Simulation summary

| Compound | Space group | Functional | Result |
|---|---|---|---|
| Zr2PtNiGe2 | No. 115 | r2SCAN meta-GGA | unit cell volume (6 atoms) 109.1 Å³ |
| Ga2SeS | R3m | DFT-LDA | volume of the conventional unit cell (hexagonal axes, 12 atoms) 265.8 Å³ |
| LaSiAs3 | Pna21 | r2SCAN meta-GGA | volume of the conventional unit cell 975.2 Å³; number of atoms in the cell 40 |
| BaSrTi2O6 | No. 99 | DFT (PBE) | volume of the unit cell (10 atoms) 128.9 Å³; volume per atom 12.89 Å³ |
| Ti4Pt5Pd | No. 123 | r²SCAN+SOC | volume of the conventional unit cell (Z = 1) 152.1 Å³ |
| Lu2NBi | No. 129 | DFT-LDA | unit cell volume 165.1 Å³; number of formula units Z 2 |
| Hf3Ti5Si8 | No. 25 | DFT-LDA | cell volume 242.0 Å³; number of atoms in the cell 16 |
| V2WMo2 | No. 166 | HSE06 hybrid DFT | volume of the conventional unit cell (hexagonal axes) 217.1 Å³; number of atoms in the cell 15 |
| CoO(OH) | No. 31 | r²SCAN+rVV10 | cell volume (8 atoms) 54.00 Å³; volume per atom 6.750 Å³ |
| Hf2ZrSiO8 | No. 25 | DFT (PBEsol) | cell volume 125.3 Å³; number of atoms in the cell 12 |
| KAgO2 | No. 47 | SCAN | unit-cell volume 61.91 Å³; number of formula units Z 1 |
| CSi3 | No. 160 | GFN1-xTB (tight binding) | volume of the unit cell (hexagonal axes) 195.2 Å³; number of formula units Z 3 |